Computed values

formula & space group & case & method & remark & result & experimental value \\
\hline
CuHS & P21/m & - & DFT-r2SCAN & - & calculated minimum direct band gap 1.65 eV & - \\
Y3AsS2 & Immm & wavelength: 633, thickness: 200 & PBEsol, from the optical spectrum & - & plasma frequency of the Drude term 5.55 eV & - \\
rock salt lead monoselenide & - & - & PBE0 & - & calculated bandgap 1.35 eV & band gap 0.27 eV (halite) \\
LaRhSi & P213 & - & r²SCAN+rVV10 & - & volume 21.6 Å3/atom & - \\
PdGeS & Pca21 & - & DFT-r2SCAN & - & static dielectric constant ε_0 29.2 & - \\
HfZrV2N4 & Cmmm & - & PET-OMat-S (machine-learned potential) & not the ground state & lowest Γ-point phonon frequency excluding acoustic modes (imaginary reported as negative) -120.8 1/cm & - \\
Ca2ZnN2 & I4/mmm & - & an independent-particle absorption spectrum (r²SCAN, shifted to HSE06's gap) & - & ion-clamped dielectric constant within the independent-particle approximation (IPA) 5.63; IPA birefringence Δn(0) in the static limit 0.486; static refractive index in the independent-particle approximation 2.37; variation of the optical absorption onset with polarisation 0.04 eV; calculated absorption onset offset E_onset − E_g 0.96 eV & - \\
Zn2AuGaTe4 & I-42m & - & r²SCAN+rVV10 & - & magnetization M 0.00 μ_B/atom & - \\
CeCr2B6 & Immm & - & DFT-PBE & - & calculated density 6.15 g/cm³; decomposition energy (negative if stable) -35 meV per atom; E_coh 6.19 eV atom⁻¹; electronic DOS g(E_F) 0.37 per eV per atom & - \\
B2 YZn & Pm-3m & +1.5% uniaxial strain along [001] & DFT (LDA) & - & DOS within ~0.2 eV of E_F 1.172 states/eV per atom; average Fermi velocity 2.740 10⁵ m/s; strain energy per atom 0.645 meV per atom; stress along the uniaxial loading direction (positive for tension) 0.840 GPa & - \\
BiSb3Te6 & Cm & 2D sheet, 2 layers & DFT (LDA) & - & energy of cleavage 0.40 J/m^2 & - \\
TiMoSi & I41md & - & DFT-PBEsol & doubtful & DOS within ~0.2 eV of E_F 0.678 states/eV per atom & - \\
BiCl (bismuth(I) chloride) & C2/m & - & r²SCAN+rVV10, averaged at 300 K & - & direction-averaged hole mass 0.41 m₀ & - \\
β1-Cu3Al & - & +0.8% biaxial strain in the (001) plane & DFT-PBEsol & - & calculated density 7.523 g/cm³; mean nearest-neighbor separation 2.499 Å; shortest center-to-vertex distance in the Cu coordination polyhedron 2.499 Å; maximum first-shell Cu–neighbour separation r_max 2.499 Å; relative change in the (001) interplanar spacing -1.448 % & - \\
Mn(NH3)S & P-1 & transition: Néel & r²SCAN linear response & - & Weiss temperature from linear-response exchange parameters -1289 K & - \\
4H polytype of SiC containing 10^19 Al dopant atoms/cm³ after growth at 1700 °C in a 10^0 bar hydrogen ambient with anion share 1 & - & - & r²SCAN & hydrogen from H2 or its compound with the anion, whichever gives it the lower chemical potential & log₁₀(p/cm⁻³) 18.25; acceptor level measured from the valence-band edge 0.160 eV; decimal logarithm of the solubility in atoms per cubic centimetre 20.18; supersaturation of the dopant -0.900 eV & - \\
Nb2C (niobium hemicarbide) & P-3m1 & - & DFT-r2SCAN & - & DOS within ~0.2 eV of E_F 0.334 states/eV per atom; average Fermi velocity 3.440 10⁵ m/s; isotropically averaged Drude plasma energy 3.137 eV; free-carrier plasma energy in the ab plane 3.028 eV; orientation-averaged ρλ product 25.20 10⁻¹⁶ Ω m²; resistivity–mean free path product in the basal plane 26.74 10⁻¹⁶ Ω m² & - \\
FrV3O6(TeO3)2 & P63 & - & DFT-r2SCAN & - & static dielectric constant ε_0 12.3 & - \\
NaLaCu2Sb2 & P-6m2 & - & PBEsol with the coupling to phonons & - & electronic specific heat coefficient γ 4.77 mJ/(mol K²) & - \\
rock salt niobium(IV) carbide & - & +1% biaxial strain in the (001) plane & MACE-MPA-0 (machine-learned potential) & - & strain energy per atom 5.092 meV per atom; direction-averaged in-plane stress σ_ip (positive for tension) 6.967 GPa & - \\
Ga2AlP3 & Imm2 & - & PBE0@PBE & - & calculated bandgap 2.89 eV & - \\
Sr3P4 & Fdd2 & - & DD-r²SCANH with spin-orbit coupling & - & smallest vertical gap relative to the band gap E_g, both from DD-r2SCANH 0.18 eV & - \\
NaSbTe2 & P63mc & - & DFT-r2SCAN & - & ion-clamped dielectric constant (r²SCAN) 14.19 & - \\
Mn3ZnTe4 & P-43m & - & DFT (LDA) & - & calculated bandgap 0.00 eV & - \\